Computed values

KNaTe (Pnma), K<sub>Na</sub> defect
functional: r²SCAN+rVV10 with HSE06 band edges
no. of unpaired electrons for defect charge +1: 1
no. of unpaired electrons for defect charge 0: 0.00

Sr3WO6 (R-3), C on O's site, site 18f at 0.03 0.18 0.41
functional: r²SCAN with HSE06 band edges
remark: further charges may be stable
no. of unpaired electrons for defect charge +4: 0.00
no. of unpaired electrons for defect charge +3: 1
no. of unpaired electrons for defect charge +2: 0.00
no. of unpaired electrons for defect charge +1: 1
no. of unpaired electrons for defect charge -2: 0.00